[SevenNet-l3i5 (machine-learned potential)] tetragonal La2Ni2FeRuAl4 (No. 115): ΔE_mix vs. P4/nmm LaNiRuAl2 and P4/nmm LaNiFeAl2 = 13.85 meV atom⁻¹